Calculated properties

We ran r2SCAN+rVV10 on P6/mmm tantalum diboride (0001)/P-3m1 lanthanum oxyselenide (0001) (remark: this method failed a lab check: work of separation) and found that its W_sep is 1.84 J/m2.
When monoclinic C12H12Cu2N8 [P2_1/c, No. 14] is calculated with r2SCAN+rVV10, the Cu 3d orbital occupancy per atom is 9.6, the occupied Cu 3d band center relative to the valence band maximum is -0.82 eV, the C 2p orbital occupancy per atom is 2.4, the occupied C 2p band center relative to the valence band maximum is -5.72 eV, the N 2p orbital occupancy per atom is 3.5 and the occupied N 2p band center relative to the valence band maximum is -4.90 eV.